1. rhombohedral Zr4CrN5 (No. 166), uniaxial strain ε = +3.6% along [0001]: TASK density of states within about 0.2 eV of the Fermi level 0.303 states/eV per atom, spin polarisation near the Fermi level -2.36 %, largest spin moment on one atom 2.876 μB
2. hexagonal ScNb2B6 (10-10) (No. 191), t_film = 4.6 Å: hybrid DFT (HSE06) density of states within about 0.2 eV of the Fermi level 0.340 states/eV per atom
3. tetragonal CuGaAl (No. 129): r²SCAN+D3(BJ) density of states within about 0.2 eV of the Fermi level 0.259 states/eV per atom
4. orthorhombic CoPd2 (110) (No. 71), t_film = 10.9 Å: DFT-PBEsol density of states within about 0.2 eV of the Fermi level 1.093 states/eV per atom, spin polarisation near the Fermi level -72.27 %, largest spin moment on one atom 2.069 μB
5. SiGe7 (R3): hybrid DFT (HSE06) density of states within about 0.2 eV of the Fermi level 0.060 states/eV per atom
6. cubic Co2GaGe (No. 225), uniaxial strain ε = +0.75% along [111]: PBEsol+SOC density of states within about 0.2 eV of the Fermi level 0.412 states/eV per atom, largest spin moment on one atom 0.615 μB, largest orbital moment on one atom, in size 0.026 μB
7. tetragonal TaZnGaAl (No. 119): rMS-RPBEl density of states within about 0.2 eV of the Fermi level 0.342 states/eV per atom, mean Fermi velocity 5.531 10⁵ m/s
8. hexagonal Nb2RuN (No. 187): DFT (LDA) density of states within about 0.2 eV of the Fermi level 0.938 states/eV per atom, mean Fermi velocity 2.964 10⁵ m/s
9. tetragonal Rh2PdAl (No. 123): WC density of states within about 0.2 eV of the Fermi level 0.776 states/eV per atom, mean Fermi velocity 4.261 10⁵ m/s
10. hexagonal ZrTiGe (No. 189): TPSS density of states within about 0.2 eV of the Fermi level 0.604 states/eV per atom
11. tetragonal ScPt2Ga (No. 123): DFT-PBEsol density of states within about 0.2 eV of the Fermi level 0.358 states/eV per atom, shear modulus (Hill average) 50.97 GPa, Young's modulus (Hill average) 139.1 GPa, elastic constant C11 211.2 GPa, elastic constant C12 168.0 GPa, elastic constant C13 112.0 GPa
12. orthorhombic ordered ZrSe0.5S0.5 (No. 74): DFT-PBEsol density of states within about 0.2 eV of the Fermi level 0.707 states/eV per atom
13. hexagonal Zr4AuAlN2 (No. 187): hybrid DFT (HSE06) density of states within about 0.2 eV of the Fermi level 0.332 states/eV per atom
14. rhombohedral Sc2SbSe (No. 166), -1.2% biaxial strain parallel to (11-20): hybrid DFT (HSE06) density of states within about 0.2 eV of the Fermi level 0.380 states/eV per atom, mean Fermi velocity 6.125 10⁵ m/s, energy relative to the unstrained cell 3.158 meV/atom, mean in-plane stress, positive in tension -1.923 GPa
15. tetragonal MgCe2Cu2 (No. 127): LDA (VWN) density of states within about 0.2 eV of the Fermi level 2.179 states/eV per atom, spin polarisation near the Fermi level 12.44 %, largest spin moment on one atom 0.148 μB
16. orthorhombic V2BC (No. 38), constrained to the Ti2BC lattice: hybrid DFT (HSE06) density of states within about 0.2 eV of the Fermi level 0.443 states/eV per atom, mean Fermi velocity 4.451 10⁵ m/s
17. tetragonal Al3Mo2Cu (No. 123): DFT (r2SCAN) density of states within about 0.2 eV of the Fermi level 0.499 states/eV per atom
18. PtCdAg2 (P4mm): r²SCAN+SOC density of states within about 0.2 eV of the Fermi level 0.278 states/eV per atom, mean Fermi velocity 10.19 10⁵ m/s
19. tetragonal BaAg2GaGe (100) (No. 129), t_film = 6.8 Å: DFT (r2SCAN) (remark: doubtful) density of states within about 0.2 eV of the Fermi level 0.583 states/eV per atom
20. Pd (Fm-3m), +0.75% biaxial strain in the (111) plane: LAK density of states within about 0.2 eV of the Fermi level 2.349 states/eV per atom, mean Fermi velocity 2.572 10⁵ m/s, energy relative to the unstrained cell 1.062 meV/atom, mean in-plane stress, positive in tension 1.280 GPa
21. tetragonal MgY3Al2 (No. 123): DFT (r2SCAN) density of states within about 0.2 eV of the Fermi level 0.491 states/eV per atom, shear modulus (Hill average) 36.94 GPa, Young's modulus (Hill average) 91.38 GPa, elastic constant C11 82.43 GPa, elastic constant C12 42.48 GPa, elastic constant C13 48.85 GPa
22. orthorhombic Ir2Ru (No. 71): HISS+SOC density of states within about 0.2 eV of the Fermi level 0.640 states/eV per atom, mean Fermi velocity 6.681 10⁵ m/s
23. La2CrAl3 (P63/mmc), (10-10) surface, 9.9 Å film: r²SCAN+rVV10 density of states within about 0.2 eV of the Fermi level 0.569 states/eV per atom, spin polarisation near the Fermi level 15.89 %, largest spin moment on one atom 3.696 μB
24. MgHfIrZn (F-43m): DFT (r2SCAN) density of states within about 0.2 eV of the Fermi level 0.511 states/eV per atom, mean Fermi velocity 5.210 10⁵ m/s, Drude plasma energy (mean over directions) 4.831 eV, resistivity times mean free path, ρλ (mean over directions) 11.44 10⁻¹⁶ Ω m²
25. orthorhombic HfTi2PtAu2Al3 (No. 38): hybrid DFT (HSE06) density of states within about 0.2 eV of the Fermi level 0.283 states/eV per atom
26. LaPt3B (P4mm): DFT-PBEsol density of states within about 0.2 eV of the Fermi level 0.132 states/eV per atom, shear modulus (Hill average) 67.53 GPa, Young's modulus (Hill average) 180.8 GPa, elastic constant C11 262.6 GPa, elastic constant C12 157.9 GPa, elastic constant C13 141.7 GPa
27. Nb3ZnIn2 (P4/mmm), on the lattice of Zr3ZnIn2: DFT-PBEsol (remark: doubtful) density of states within about 0.2 eV of the Fermi level 0.489 states/eV per atom
28. tetragonal Ru4CoAu4 (No. 139), -2.4% biaxial strain parallel to (100): HISS density of states within about 0.2 eV of the Fermi level 0.435 states/eV per atom, spin polarisation near the Fermi level -33.20 %, largest spin moment on one atom 2.537 μB
29. tetragonal Fe2RhAu (100) (No. 139), t_film = 5.7 Å: DFT-PBEsol density of states within about 0.2 eV of the Fermi level 0.846 states/eV per atom, spin polarisation near the Fermi level -57.24 %, largest spin moment on one atom 3.093 μB
30. GaSnBi (I4mm), -1% biaxial strain in the (100) plane: optB88-vdW density of states within about 0.2 eV of the Fermi level 0.522 states/eV per atom, mean Fermi velocity 10.63 10⁵ m/s
31. tetragonal YbMn2Ga2 (No. 139): DFT (r2SCAN) (remark: not the ground state; 4f moments left out) density of states within about 0.2 eV of the Fermi level 0.657 states/eV per atom, spin polarisation near the Fermi level -29.10 %, largest spin moment on one atom 3.865 μB
32. orthorhombic Y7Pt2Se2 (010) (No. 44), t_film = 15.1 Å: r²SCAN+SOC density of states within about 0.2 eV of the Fermi level 0.906 states/eV per atom